Calculated properties

According to r2SCAN, Ge2 Sr3 Zn2 (C2/m, no. 12) has a C44 of 29.1 GPa, a C55 of 24.6 GPa, a C66 of 25.7 GPa, a C15 of 11.7 GPa, a C25 of -2.8 GPa and a C35 of 10.6 GPa.
According to r²SCAN+rVV10, NaBaSbS3 (P21/c) has a C44 of 21.8 GPa, a C55 of 17.8 GPa, a C66 of 15.6 GPa, a C15 of 7.2 GPa, a C25 of 0.9 GPa and a C35 of 0.1 GPa.
At the r²SCAN+U level, YFeIrO6 (P-31c) shows a C11 of 310 GPa, a C12 of 146 GPa, a C13 of 121 GPa, a C33 of 193 GPa, a C44 of 88.8 GPa and a C15 of -30.5 GPa.
According to r²SCAN+rVV10, C₆H₈O₆ (P2₁, no. 4) has a C46 of -3.5 GPa.